{"compound": "hcp Mg", "space_group": "P63/mmc", "method": "r2SCAN", "ab-plane electron-phonon resistivity at 300 K [micro-ohm cm]": 4.403, "phonon-limited resistivity along the c axis at 300 K [micro-ohm cm]": 3.714, "λep": 0.230, "electron MFP at 300 K [nm]": 26.90, "experiment": "resistivity = 4.5 μΩ cm (hexagonal, single crystal, in the basal plane, 298 K), resistivity = 3.94 μΩ cm (single crystal, along c, 300 K), electron–phonon coupling constant = 0.35"}